Formula	Symmetry	Theory	Remark	Result
monoclinic SrZn2AlSi	C2	DFT-PBEsol	-	unit-cell volume (Z = 2) 190.3 Å³; volume per atom 19.03 Å³
tetragonal Rb13Fe17O32	I-4	DFT-HSE06	-	volume of the unit cell 2091 Å³; number of formula units Z 2
trigonal InGa3N4	P3m1	GFN1-xTB (tight binding)	-	unit cell volume 111.4 Å³; number of formula units Z 1; volume per atom 13.92 Å³
orthorhombic Cu2GeS3	Imm2	DFT-PBEsol	-	volume of the conventional unit cell (Z = 2) 217.4 Å³; volume per atom 18.12 Å³
orthorhombic Ba4Y2Mn7O15	Cmmm	PBE+U	-	unit-cell volume (Z = 2) 831.6 Å³
cubic BeZn3S4	P-43m	PET-MAD-S 1.6 (machine-learned potential)	-	cell volume V (Z = 1) 145.4 Å³; volume per atom 18.18 Å³
Ni3Ag3Sn2	Pmm2	DFT-PBE	-	volume of the unit cell 129.5 Å³; number of atoms in the cell 8; volume per atom 16.18 Å³
rock-salt DyAs	-	rVV10	-	conventional cell volume 200.6 Å³; number of atoms in the cell 8; volume per atom 25.08 Å³
GaAs	-	PBE+D3(BJ)	-	unit cell volume 185.4 Å³; number of formula units Z 4
Zr2WN	P63/mmc	r2SCAN+D3(BJ)-ATM	-	conventional cell volume (Z = 2) 126.9 Å³
hexagonal Sc4InSiC2	P-6m2	DFT-PBEsol	-	unit cell volume (8 atoms) 135.9 Å³
Rb4K4Ag4AsP3	Cm	DFT-HSE06	-	cell volume 983.9 Å³; number of atoms in the cell 32
orthorhombic CsSCN	Pnma	AM05	-	volume of the conventional unit cell (Z = 4) 455.0 Å³
tetragonal Y2CrPt3Ge4	P-4m2	DFT-r2SCAN	-	cell volume 182.8 Å³; number of atoms in the cell 10
L12 Pd3Sn	Pm-3m	TM	-	unit-cell volume (Z = 1) 63.16 Å³
hexagonal KGaSi	P-6m2	PET-MAD-S 1.6 (machine-learned potential)	-	unit-cell volume (3 atoms) 79.62 Å³
cubic Mn2IrSn	F-43m	DFT-PBEsol	not the ground state	unit cell volume (16 atoms) 234.8 Å³; volume per atom 14.68 Å³
rhombohedral ZnTe	R-3m	r2SCAN+D3(BJ)	-	conventional cell volume (hexagonal axes) 333.6 Å³; number of formula units Z 6
triclinic Hg4Zn4Se5S3	P1	vdW-DF3-opt1	-	conventional cell volume 389.5 Å³; number of formula units Z 1; volume per atom 24.34 Å³
galena (PbS)	Fm-3m	r2SCAN+rVV10	-	unit cell volume 209.8 Å³; number of formula units Z 4; volume per atom 26.22 Å³
Co3Al2Se6	R3	MACE-MPA-0 (machine-learned potential)	-	unit cell volume (hexagonal axes, 33 atoms) 730.8 Å³; volume per atom 22.14 Å³
monoclinic NbV3Au4Al4	C2/m	MACE-MPA-0 (machine-learned potential)	not the ground state	volume of the unit cell (24 atoms) 376.0 Å³
cubic ReCoBe4	F-43m	DFT-r2SCAN	-	unit cell volume 219.1 Å³; number of formula units Z 4
orthorhombic SrLaPd2As2	Imm2	DFT-r2SCAN	-	volume of the conventional unit cell (24 atoms) 551.1 Å³